SrIrGe$_2$Si (I4mm, tetragonal) | r²SCAN (remark: metallic, and in good metals electrons carry most of the heat) | bulk over shear modulus 1.95 | longitudinal sound speed 4.63 km/s | transverse sound speed 2.56 km/s | mean sound speed 2.85 km/s | Debye temperature 315 K | minimum lattice thermal conductivity 0.75 W/(m K)
MoNiCu (P$\bar{6}$m2, hexagonal) | r²SCAN (remark: metallic, and in good metals electrons carry most of the heat) | bulk over shear modulus 2.27 | longitudinal sound speed 6.17 km/s | transverse sound speed 3.25 km/s | mean sound speed 3.64 km/s | Debye temperature 469 K | minimum lattice thermal conductivity 1.3 W/(m K)
FeAlF$_6$ (R$\bar{3}$, rhombohedral) | r2SCAN+U | bulk over shear modulus 0.70 | longitudinal sound speed 5.40 km/s | transverse sound speed 3.79 km/s | mean sound speed 4.11 km/s | Debye temperature 540 K | minimum lattice thermal conductivity 1.4 W/(m K)
Mn$_2$TiO$_6$ (P$\bar{3}$1m, trigonal) | r2SCAN+U | bulk over shear modulus 1.76 | longitudinal sound speed 9.31 km/s | transverse sound speed 5.29 km/s | mean sound speed 5.88 km/s | Debye temperature 827 K | minimum lattice thermal conductivity 2.5 W/(m K)
Sc2ZrNiCu2Al3 (Amm2) | r²SCAN (remark: metallic, and in good metals electrons carry most of the heat) | bulk over shear modulus 2.21 | longitudinal sound speed 6.09 km/s | transverse sound speed 3.23 km/s | mean sound speed 3.61 km/s | Debye temperature 424 K | minimum lattice thermal conductivity 1.1 W/(m K)
ScPd$_5$ (P$\bar{6}$2m, hexagonal) | r²SCAN (remark: metallic, and in good metals electrons carry most of the heat) | bulk over shear modulus 3.23 | longitudinal sound speed 4.77 km/s | transverse sound speed 2.23 km/s | mean sound speed 2.51 km/s | Debye temperature 300 K | minimum lattice thermal conductivity 0.83 W/(m K)
MnTiTeO$_6$ (P$\bar{3}$1c, trigonal) | r2SCAN+U | bulk over shear modulus 2.24 | longitudinal sound speed 6.33 km/s | transverse sound speed 3.35 km/s | mean sound speed 3.74 km/s | Debye temperature 491 K | minimum lattice thermal conductivity 1.4 W/(m K)
C15H13Br2MnN3 (P-1) | r2SCAN+rVV10 | bulk over shear modulus 2.65 | longitudinal sound speed 3.19 km/s | transverse sound speed 1.60 km/s | mean sound speed 1.79 km/s | Debye temperature 240 K | minimum lattice thermal conductivity 0.72 W/(m K)
Mn$_2$FeCr$_3$O$_8$ (R$\bar{3}$m, rhombohedral) | r2SCAN+U | bulk over shear modulus 2.84 | longitudinal sound speed 7.41 km/s | transverse sound speed 3.62 km/s | mean sound speed 4.07 km/s | Debye temperature 547 K | minimum lattice thermal conductivity 1.7 W/(m K)
SrCaBi (P4/nmm, tetragonal) | r2SCAN+rVV10 (remark: metallic, and in good metals electrons carry most of the heat) | bulk over shear modulus 1.35 | longitudinal sound speed 3.48 km/s | transverse sound speed 2.12 km/s | mean sound speed 2.34 km/s | Debye temperature 212 K | minimum lattice thermal conductivity 0.40 W/(m K)
Y$_5$Co$_2$Rh (I4/mcm, tetragonal) | r²SCAN (remark: metallic, and in good metals electrons carry most of the heat) | bulk over shear modulus 5.39 | longitudinal sound speed 3.81 km/s | transverse sound speed 1.47 km/s | mean sound speed 1.67 km/s | Debye temperature 174 K | minimum lattice thermal conductivity 0.46 W/(m K)
Co$_4$Ni$_5$ (I4/mmm, tetragonal) | r²SCAN (remark: metallic, and in good metals electrons carry most of the heat) | bulk over shear modulus 2.41 | longitudinal sound speed 6.09 km/s | transverse sound speed 3.15 km/s | mean sound speed 3.52 km/s | Debye temperature 478 K | minimum lattice thermal conductivity 1.4 W/(m K)